Calculated properties

| Formula | Space group | Functional | Remark | Result |
|---|---|---|---|---|
| Ga4TeSe2S | P3m1, No. 156 | PBE+D3(BJ) | - | cell volume V (8 atoms) 199.4 Å³; volume per atom 24.93 Å³ |
| Ge5C3 | P-43m | DFT-PBEsol | - | unit cell volume 114.4 Å³; number of atoms in the cell 8 |
| Sc16ZnGa7Al8 | Fm-3m, No. 225 | DFT-r2SCAN | - | volume of the unit cell 2423 Å³; number of formula units Z 4 |
| NH4SiBr3 | R3c, No. 161 | r2SCAN+rVV10 | - | unit cell volume (hexagonal axes) 1023 Å³; number of atoms in the cell 54; volume per atom 18.95 Å³ |
| Zr2IrSn | P21/m | DFT-r2SCAN | - | unit cell volume 170.8 Å³; number of atoms in the cell 8 |
| TaMnRu6 | P4/mmm, No. 123 | DFT-PBEsol | - | volume of the unit cell 109.0 Å³; number of formula units Z 1 |
| beta-silicon nitride | - | PET-OMAD-S (machine-learned potential) | - | unit cell volume 146.8 Å³; number of atoms in the cell 14 |
| TiWO5 | Cm, No. 8 | DFT-r2SCAN | - | unit cell volume (Z = 2) 184.7 Å³; volume per atom 13.19 Å³ |
| PbCdSn2S4 | P2/m | SCAN | - | conventional cell volume (Z = 1) 191.0 Å³; volume per atom 23.88 Å³ |
| GaBiS | C2/m, No. 12 | DFT (LDA) | - | volume of the unit cell 306.2 Å³; number of formula units Z 4; volume per atom 25.52 Å³ |
| NbO (niobium monoxide) | Pm-3m, No. 221 | r2SCAN+D3(BJ) | - | cell volume (6 atoms) 74.31 Å³ |
| AgCuRh2O4 | R-3m, No. 166 | DFT-r2SCAN | - | unit cell volume (hexagonal axes) 293.3 Å³; number of formula units Z 3; volume per atom 12.22 Å³ |
| InSiPS2 | P2 | r2SCAN+rVV10 | - | cell volume 228.6 Å³; number of formula units Z 2 |
| Rh (rhodium metal) | - | BLYP | - | conventional cell volume (4 atoms) 59.47 Å³ |
| Ti3Al (trititanium aluminide) | I4/mmm, No. 139 | PET-MAD-S 1.6 (machine-learned potential) | - | unit cell volume (Z = 2) 132.9 Å³ |
| C7H3IN4 | P21 | PET-OMAD-S+D3(BJ) (machine-learned potential) | - | volume of the unit cell 365.7 Å³; number of atoms in the cell 30; volume per atom 12.19 Å³ |
| Ru4CoAu4 | I4/mmm, No. 139 | DFT-HSE06 | doubtful | volume of the conventional unit cell (Z = 2) 279.8 Å³ |
| Ir2PtCuAl4 | C222, No. 21 | r2SCAN+SOC | - | cell volume (Z = 2) 219.5 Å³ |
| CaLaMgNbO6 | P21 | r2SCAN+U | - | volume of the unit cell 246.6 Å³; number of atoms in the cell 20 |
| La2NiZn | P21/m | DFT-r2SCAN | - | unit-cell volume 203.2 Å³; number of atoms in the cell 8 |
| SrCaSi2F12 | R-3m, No. 166 | DFT-r2SCAN | - | unit cell volume (hexagonal axes) 537.1 Å³; number of atoms in the cell 48; volume per atom 11.19 Å³ |
| WNbS3Se | P3m1, No. 156 | optB88-vdW | - | unit cell volume 118.4 Å³; number of formula units Z 1; volume per atom 19.73 Å³ |
| InS (indium monosulfide) | R3m, No. 160 | MACE-MPA-0+D3(BJ) (machine-learned potential) | - | unit cell volume (hexagonal axes) 323.6 Å³; number of atoms in the cell 12 |
| HfAg | P4/nmm, No. 129 | optB88-vdW | - | cell volume (4 atoms) 77.76 Å³ |
| Rb2KCl3 | P-3m1, No. 164 | WC | - | unit cell volume 202.1 Å³; number of atoms in the cell 6 |
| AgTaO3 (silver tantalate) | C2/m, No. 12 | DFT-PBEsol | - | unit-cell volume 260.0 Å³; number of formula units Z 4 |
| Y2ZnGa3 | P3m1, No. 156 | DFT-r2SCAN | - | unit cell volume (6 atoms) 120.9 Å³ |
| AgAlP2S6 | Fdd2 | DFT-r2SCAN | - | conventional cell volume 1788 Å³; number of formula units Z 8; volume per atom 22.35 Å³ |
| InAlN2 | P-6m2, No. 187 | LAK | - | cell volume V 51.60 Å³; number of formula units Z 1 |
| hcp Cd | P63/mmc | SOGGA | - | unit cell volume (2 atoms) 41.34 Å³ |
| Nb2Fe | I4/mcm, No. 140 | DFT-r2SCAN | - | cell volume V (Z = 4) 186.5 Å³ |
| B3 zinc oxide | - | RPBE | - | volume of the unit cell (8 atoms) 102.2 Å³ |